We ran DFT-r2SCAN on Ta2WCo [Fm-3m] (remark: another spin order may be lower) and found that its net magnetic moment is 1.07 μB per formula unit.

When monoclinic Y2O3 [C2/m, no. 12] is calculated with DFT-HSE06, the net magnetic moment is 0.00 μB per formula unit.

We ran vdW-DF3-opt2 on KBaSb [P63/mmc, no. 194] and found that its net magnetic moment is 0.00 μB per formula unit.

When ScNbO3 [P1, no. 1] is calculated with DFT-r2SCAN, the net magnetic moment is 0.00 μB per formula unit.

We ran DFT-r2SCAN on Na2Y14IrO14I19 [P-1, no. 2] and found that its net magnetic moment is 0.00 μB per formula unit.

When WAgCoCu [F-43m, no. 216] is calculated with DFT-HSE06 (remark: doubtful; another spin order may be lower), the net magnetic moment is 1.55 μB per formula unit.

We ran r2SCAN+rVV10 on LaReO4(CO3) [Iba2, no. 45] and found that its net magnetic moment is 0.00 μB per formula unit.

When OsSi4P4 [P1] is calculated with r2SCAN+rVV10, the net magnetic moment is 0.00 μB per formula unit.

We ran DFT-r2SCAN on BaAu2O4 [I41/a, no. 88] and found that its net magnetic moment is 0.00 μB per formula unit.

We ran DFT-r2SCAN on K2MgTa2O7 [R-3m, no. 166] and found that its net magnetic moment is 0.00 μB per formula unit.

We ran DFT-PBE on pyrite-type PtP2 [Pa-3, no. 205] and found that its net magnetic moment is 0.00 μB per formula unit.

When CaRh2P2 [I4/mmm, no. 139] is calculated with DFT-PBEsol, the net magnetic moment is 0.00 μB per formula unit.

We ran r2SCAN+rVV10 on BaCoO3 [Cmcm, no. 63] (remark: other calculations of this phase find no net moment) and found that its net magnetic moment is 3.00 μB per formula unit.

We ran DFT-r2SCAN on EuCo2P2 [I4/mmm] and found that its net magnetic moment is 8.09 μB per formula unit.

We ran DFT-r2SCAN on NaTl2 [I4/mmm] and found that its net magnetic moment is 0.00 μB per formula unit.

When W32Mo2N35 [Cmmm] is calculated with DFT-r2SCAN, the net magnetic moment is 0.00 μB per formula unit.